When CdTe (F-43m) is measured, the electron mass is 0.11 m_e (298 K). When CdTe (phase not stated) is measured, the electron mass is 0.096 m_e (at Γ). Within r²SCAN+rVV10, CdTe (Pmmn) is found to have an electron effective mass along b of 0.13 mₑ, an electron effective mass along [100] of 0.15 mₑ and a c-axis electron effective mass of 0.15 mₑ.
Within HSE06, Rh₅Ta₄Sb₅ (No. 82) is found to have a calculated electronic band gap of 1.58 eV.